## Al2PAs (#156), at 2 GPa
r2SCAN results
remark: without LO-TO splitting
highest phonon wavenumber at q = 0 (without LO–TO splitting): 431 cm⁻¹